First-principles data

| formula | space group | functional | result |
|---|---|---|---|
| sodium bismuth copper fluoride (NaBiCu2F8) | I422, #97 | r2SCAN | volume of the conventional unit cell (24 atoms) 307.2 Å³; volume per atom 12.80 Å³ |
| TaWMo2Co12 intermetallic | P-6m2, #187 | PBEsol | unit-cell volume 178.9 Å³; number of atoms in the cell 16 |
| Ga2SiS5 | P1, #1 | r2SCAN+rVV10 | cell volume V (32 atoms) 677.8 Å³ |
| barium hafnium lead oxide (Ba4Hf3PbO12) | P4/mmm, #123 | LAK | cell volume V 302.4 Å³; number of formula units Z 1; volume per atom 15.12 Å³ |
| CoPSe | Pmn21 | LDA | volume of the unit cell 85.62 Å³; number of formula units Z 2 |
| lanthanum platinum germanide (La2Pt2Ge) | Immm, #71 | r2SCAN | unit cell volume 227.4 Å³; number of formula units Z 2; volume per atom 22.74 Å³ |
| YGaAl2 intermetallic | P4/mmm, #123 | HSEsol | volume of the conventional unit cell (4 atoms) 74.41 Å³ |
| PdSiS | Pca2_1, #29 | SOGGA | cell volume V (12 atoms) 188.9 Å³; volume per atom 15.74 Å³ |
| AgGe2As3 | Cc, #9 | SevenNet-0 (machine-learned potential) | volume of the unit cell (24 atoms) 604.6 Å³ |
| Hf3Zr2C5 | C2/m | r2SCAN | volume of the unit cell (20 atoms) 253.8 Å³ |
| Bi3As5O12 | P1 | r2SCAN+D4 | unit cell volume 308.6 Å³; number of atoms in the cell 20; volume per atom 15.43 Å³ |
| A15 Mo3Ga | Pm-3n, #223 | B3LYP | unit cell volume 123.2 Å³; number of formula units Z 2; volume per atom 15.40 Å³ |
| ordered RaSr0.5Ca0.5Br4 | C2/m, #12 | r2SCAN+rVV10+SOC | unit cell volume 856.3 Å³; number of atoms in the cell 24 |
| yttrium gold fluoride (YAuF6) | P2_1/c, #14 | r2SCAN | unit cell volume 434.6 Å³; number of atoms in the cell 32 |
| monoclinic Ag2CO3 | - | r2SCAN | cell volume V (Z = 2) 150.1 Å³ |
| infinite-layer CaCoO2 | P4/mmm, #123 | PW91 | volume of the unit cell 46.49 Å³; number of formula units Z 1 |